Calculations on γ-Mg₂GeO₄ with hybrid DFT (HSE06) yield a calculated band gap of 5.22 eV. Experimentally, Mg2GeO4 (spinel, Fd-3m) has an optical gap of 5.1 eV (film, spectroscopic ellipsometry). With DFT (r2SCAN), we obtain for tetragonal Hf₂RuAu₃ [P4mm, No. 99] a reflectance (450 nm) of 50 %, a reflectance (550 nm) of 48 %, a reflectance (633 nm) of 45 % and a reflectance (650 nm) of 45 %. Calculations on tetragonal Ca₄SiP₄ [P4₂/nmc, No. 137] with DFT (r2SCAN) yield a field gradient Vzz (Ca) of 1.18 ×10²¹ V/m², a field gradient's asymmetry (Ca) of 0.92, a quadrupole coupling size (Ca) of 1.17 MHz, a highest NQR line (Ca) of 0.227 MHz, a field gradient Vzz (Si) of 0.21 ×10²¹ V/m² and a field gradient's asymmetry (Si) of 0.00. With DFT (r2SCAN), we obtain for BaZnP2 [I4/mmm] an absorption of a small sphere in water (400 to 700 nm) of 12 μm²/μm³ and an absorption of a small sphere in water (700 to 1350 nm) of 14 μm²/μm³. With DFT (r2SCAN), we obtain for orthorhombic TaVIrPt [Pmmm, No. 47] a nearest neighbours (Ta–Ir) of 2.75 Å and a nearest neighbours (V–Pt) of 2.75 Å. With r²SCAN, of the electrons alone, at long wavelengths, we obtain for rhombohedral Na₂TiF₆ [R3, No. 146] a birefringence of 0.022 and a refractive index of 1.415. Experimentally, Na2TiF6 (hexagonal, P321) has a refractive index of 1.412 (at 589 nm, along c). With DFT (PBEsol), we obtain for monoclinic ZnGa₂PoTe₃ [Cm, No. 8] (remark: doubtful: the gap is so narrow that the bands may be inverted) a mean electron effective mass of 0.06 electron masses. Calculations on Ti3ICl7 [Cm] with r²SCAN+U+rVV10 yield a layer step in vacuum level of 0.38 eV, a layer net moment of 2 μB per formula unit, a layer thickness between outermost nuclei of 3.43 Å, a layer strain when freed of 0.2 %, a layer spacing in the crystal of 6.29 Å and a shortest contact between layers of 3.63 Å. With DFT (r2SCAN), we obtain for the (0001) surface plane of hexagonal CoNb₃S₆ [P6₃22, No. 182] (terminated by a half-occupied layer of Co, with 3 S beneath) a tensile surface stress averaged over directions of -0.3 N/m. Calculations on monoclinic MnGa₂I₈ [C2/m, No. 12] with r²SCAN+U+rVV10 yield a nearest neighbours (Ga–I) of 2.51 Å and a nearest neighbours (Mn–I) of 2.89 Å. Calculations on rhombohedral CaMg₃(CO₃)₄ [R32, No. 155] (absolute temperature 600 K) with DFT (r2SCAN) yield a median speed (heat carriers) of 3.2 km/s. With r²SCAN shifted to the HSE06 gap with spin–orbit coupling, we obtain for orthorhombic BiMg₂O₂(PO₄) [Cmcm, No. 63] an onset of direct absorption at 1 per μm of 4.62 eV, a calculated onset above band gap of 0.01 eV, an onset of direct absorption at 10 per μm of 4.88 eV, a direct absorption at 589 nm of 0.00 per μm and an efficiency of an ideal solar cell 0.5 μm thick by direct absorption of 0.0 %. Calculations on MnAu2Zn [Fm-3m] with DFT (r2SCAN) yield a sizes of spin moments (with spin-orbit coupling, Mn) of 4.16 μB and a net spin moment (with spin-orbit coupling) of 4.27 μB per formula unit. With hybrid DFT (HSE06), we obtain for CrAsO4 [Cmmm] a sizes of the largest moments within atomic spheres (Cr) of 2.39 μB. Calculations on YSnVS5 [P21/m] with r²SCAN+rVV10 yield a density of 4.07 g/cm³, an energy above competing phases of 37 meV/atom and a cohesive energy of 4.82 eV/atom. With r²SCAN+U+rVV10, we obtain for monoclinic FrMoCl₆ [C2/c, No. 15] an electron density of states mass of 2.8 m_e, an effective density of conduction states at 300 K of 1.2e+20 per cm³, a distance to the next conduction band of its spin of 0.00 eV, a distance to the conduction bottom of the other spin of 0.74 eV, a hole mass of 3.0 m_e and a hole density of states mass of 1.9 m_e.